We ran DFT-r2SCAN on ThRu4As10P2 [Pmmm, orthorhombic] and found that its magnetic moment per atom is 0.0 μ_B/atom. When CrS2 [I-42d, tetragonal] is calculated with DFT-HSE06, the magnetic moment per atom is 0.7 μ_B/atom. When lacunar spinel GaNb4S8 is calculated with DFT-r2SCAN, the magnetic moment per atom is 0.0 μ_B/atom. When Fe2SbTe3 [Pm, monoclinic] is calculated with DFT-r2SCAN, the magnetic moment per atom is 0.0 μ_B/atom. We ran DFT-r2SCAN on Sc4C2S [Cmcm, orthorhombic] and found that its magnetic moment per atom is 0.0 μ_B/atom. We ran SOGGA on MnPd5 [Amm2, orthorhombic] (remark: doubtful: a missing or small moment may come from starting with too little spin, or none) and found that its magnetic moment per atom is 0.0 μ_B/atom. We ran DFT (LDA) on the (110) face of Ni8In [I4/mmm, tetragonal] (10.7 Å slab) and found that its magnetic moment per atom is 0.4 μ_B/atom. When BaGd2Si3O10 [P21/m] is calculated with DFT-r2SCAN, the magnetic moment per atom is 0.0 μ_B/atom. When Ti4Pd5Ag [P4/mmm, tetragonal] is calculated with DFT-r2SCAN, the magnetic moment per atom is 0.0 μ_B/atom. We ran DFT-r2SCAN on ScCoNiSn [F-43m, cubic] and found that its magnetic moment per atom is 0.5 μ_B/atom. We ran DFT-r2SCAN on ZrNi4Pt [F-43m] and found that its magnetic moment per atom is 0.2 μ_B/atom. When C16H20MnN2O18 [P-1, triclinic] is calculated with r²SCAN+U+rVV10, the magnetic moment per atom is 0.1 μ_B/atom.